Crystal	Symmetry	Functional	Remark	Result	observed
Si0.66Al0.34O0.915N0.61 glass	-	r2SCAN+rVV10	a learned potential made the glass	dens. 2.855 g/cm^3; Young's modulus 155.408 GPa; mean number of nearest neighbours around a cation 4.068; bond length averaged over all bonds 1.735 angstrom; ΔE_form -2.183 eV per atom	-
amorphous Ni44Au31P25	-	r2SCAN	a learned potential made the glass; the alloy has partly unmixed	mass density ρ_m 11.3 g/cm^3	-
AlNiTi	Cmcm, orthorhombic	r2SCAN	-	crystallographic density D_x 5.36 g/cm^3; E_hull (compound itself excluded from the hull) 27 meV atom⁻¹; atomization energy per atom 4.86 eV per atom; DOS at E_F 0.82 per eV per atom	-
Tl2CN2	P-1, triclinic	r2SCAN+rVV10	-	crystallographic density D_x 7.56 g/cm^3; E_hull (compound itself excluded from the hull) 80 meV atom⁻¹; atomization energy per atom 4.33 eV per atom	-
amorphous Hf77La18Si5 oxide	-	r2SCAN+rVV10	a learned potential made the glass	mass density ρ_m 8.60 g/cm^3	-
amorphous Ge9Te84S7	-	r2SCAN+rVV10	a learned potential made the glass	mass density ρ_m 5.42 g/cm^3	-
HfNbCu2	P4mm	r2SCAN	-	crystallographic density D_x 10.55 g/cm^3; E_hull (compound itself excluded from the hull) 47 meV atom⁻¹; atomization energy per atom 5.23 eV per atom; DOS at E_F 0.63 per eV per atom	-
(Al2O3)0.429(SrO)0.571 glass	-	r2SCAN+rVV10	a learned potential made the glass	mass density ρ_m 3.64 g/cm^3	-
C16H22Fe3N2O20P4	P-1	r2SCAN+rVV10	-	crystallographic density D_x 2.18 g/cm^3	-
SrVNO2	Ima2	HSE06	-	crystallographic density D_x 5.089 g/cm^3; mean nearest-neighbor separation 1.900 angstrom; unit-cell parameter a 7.441 angstrom; lattice parameter b 5.598 angstrom; cell parameter along the c axis 5.784 angstrom; average of the 6 shortest interatomic distances from the V site 1.991 angstrom	-
Y16Hf15ZrO56	R-3m	r2SCAN	-	crystallographic density D_x 7.38 g/cm^3; E_hull (compound itself excluded from the hull) 35 meV atom⁻¹; atomization energy per atom 7.54 eV per atom	-
In2CaF4	I4/mmm, tetragonal	rev-vdW-DF2	-	crystallographic density D_x 4.69 g/cm^3; E_hull (compound itself excluded from the hull) 0 meV atom⁻¹	-
antifluorite Ca2Si	-	r2SCAN	-	crystallographic density D_x 1.96 g/cm^3; E_hull (compound itself excluded from the hull) -43 meV atom⁻¹; atomization energy per atom 3.49 eV per atom	Ca2Si (Pnma): density 2.12 g/cm³ (X-ray)
amorphous In46Sn29Si25 oxide	-	r2SCAN+rVV10	a learned potential made the glass	dens. 5.701 g/cm^3; Young's modulus 105.926 GPa; mean number of nearest neighbours around a cation 5.341; bond length averaged over all bonds 2.028 angstrom; ΔE_form -2.081 eV per atom	-
(HfO2)0.561(Ta2O5)0.223(Y2O3)0.216 glass	-	r2SCAN+rVV10	a learned potential made the glass	dens. 7.857 g/cm^3; Young's modulus 119 GPa; mean number of nearest neighbours around a cation 6.37; bond length averaged over all bonds 2.140 angstrom; ΔE_form -3.56 eV per atom	-
BeCaO2	P3_121, trigonal	r2SCAN	-	crystallographic density D_x 3.21 g/cm^3; E_hull (compound itself excluded from the hull) 33 meV atom⁻¹; atomization energy per atom 5.96 eV per atom	-